According to r2SCAN+rVV10, amorphous Ta50Bi30Ti12Nb8 oxide (remark: a learned potential made the glass) has an average BEC of Bi of 4.39 e, an average BEC of Nb of 5.83 e, an average BEC of O of -2.56 e, an average BEC of Ta of 6.15 e and an average BEC of Ti of 4.95 e.

According to DFT (r2SCAN), Ti6CrGa2 (space group P-62m) has a heat of formation of -0.2 eV atom⁻¹.

According to r2SCAN+U, VO₂ (vanadium dioxide) (space group I4/m, No. 87) (at a temperature of 600 K) has a median speed of heat-carrying phonons along the highest-κ direction of 3.7 km s⁻¹ and a median relaxation time of heat-carrying phonons along the highest-κ direction of 3.0 ps.

According to HSE06 + spin-orbit coupling, hole-type charge carriers in Ca₂H₆Ru (space group Fm3̄m, No. 225) (remark: The holes are so heavy that they may hop rather than move in bands, which the calculation assumes) has a Seebeck coefficient at 600 K and a carrier concentration of 1e+18 cm⁻³ of 891 uV/K, a Seebeck coefficient at 600 K and a carrier concentration of 1e+19 cm⁻³ of 692 uV/K, a Seebeck coefficient at 600 K and a carrier concentration of 1e+20 cm⁻³ of 494 uV/K and a Seebeck coefficient at 600 K and a carrier concentration of 1e+21 cm⁻³ of 295 uV/K.

At the DFT (LDA) level, Mg₂O₅Zn₃ (space group I4̄m2, No. 119) shows a mean atomic volume of 12 Å³/atom.

According to DFT (r2SCAN), Y6TaO12 (space group R-3) has an effective mass of electrons in the (001) plane of 5.8 m0 and an effective mass of electrons along the crystallographic c axis of 8.5 m0.

At the r2SCAN+rVV10 level, BaGeS₄Si (space group P2₁/m, No. 11) shows a mean Ba on-site force constant of 64 N/m, a mean Ge on-site force constant of 125 N/m, a mean Si on-site force constant of 309 N/m and a mean S on-site force constant of 140 N/m.

At the DFT (r2SCAN) level, Fe₂Se₂Y₇ (space group Imm2, No. 44) shows a heat of formation of -0.7 eV atom⁻¹.